Calculated properties

With r²SCAN, we obtain for tetragonal MoRh₆Pd (space group P4/mmm, no. 123) a R at λ = 450 nm of 73 %, a R at λ = 550 nm of 74 %, a R at λ = 633 nm of 76 % and a R at λ = 650 nm of 76 %.
With r²SCAN, we obtain for hexagonal Y₅CuPb₃ (space group P6₃/mcm, no. 193) a R at λ = 450 nm of 50 %, a R at λ = 550 nm of 49 %, a R at λ = 633 nm of 49 % and a R at λ = 650 nm of 50 %.
Calculations on monoclinic Ag₂CdIn₂ (space group C2/m, no. 12) with r²SCAN yield a R at λ = 450 nm of 80 %, a R at λ = 550 nm of 79 %, a R at λ = 633 nm of 75 % and a R at λ = 650 nm of 74 %.
Calculations on orthorhombic BaAg₂In₅ (space group Immm, no. 71) with r²SCAN yield a R at λ = 450 nm of 67 %, a R at λ = 550 nm of 71 %, a R at λ = 633 nm of 73 % and a R at λ = 650 nm of 73 %.
Calculations on orthorhombic ZrNiCd (space group Cmcm, no. 63) with r²SCAN yield a R at λ = 450 nm of 53 %, a R at λ = 550 nm of 58 %, a R at λ = 633 nm of 60 % and a R at λ = 650 nm of 59 %.
Calculations on hexagonal ScV₆Sn₆ (space group P6/mmm, no. 191) with r²SCAN yield a R at λ = 450 nm of 42 %, a R at λ = 550 nm of 45 %, a R at λ = 633 nm of 49 % and a R at λ = 650 nm of 50 %.
With r²SCAN, we obtain for tetragonal Ca₂Zn₄GaSi₃ (space group P4̄m2, no. 115) a R at λ = 450 nm of 55 %, a R at λ = 550 nm of 48 %, a R at λ = 633 nm of 46 % and a R at λ = 650 nm of 45 %.
Calculations on tetragonal La₂AuZn₇ (space group P4̄m2, no. 115) with r²SCAN yield a R at λ = 450 nm of 58 %, a R at λ = 550 nm of 57 %, a R at λ = 633 nm of 67 % and a R at λ = 650 nm of 68 %.